formula  symmetry  case  functional  remark  interstitial hydrogen binding energy [eV]  excess volume of the cell with one added H atom over the pristine cell [Å3]  ΔM_tot of the cell on adding one H atom [μ_B]
Ir2 Si2 Sm1  #139  Hᵢ center  GGA-PBEsol  4f moments left out  -0.39  1.9  0.00
Al6 Tb1 Th2  #12  Hᵢ center  r²SCAN  4f moments left out  0.40  -2.2  0.00
Dy1 Ga6 Zr1  #225  Hᵢ center  r²SCAN  4f moments left out  -0.88  5.2  0.00